Computed values

According to derived from DFT (r²SCAN), AgInSiSe4 (space group I-4) has a r²SCAN bandgap before the G₀W₀ correction of 1.71 eV.